First-principles data

NiIn2SnTe in #123
functional: r²SCAN+rVV10
interband ε2 (0.5 eV): 24
interband ε2 (0.75 eV): 29
interband ε2 (1 eV): 25
interband ε2 (1.25 eV): 26
interband ε2 (1.5 eV): 29
interband ε2 (2 eV): 37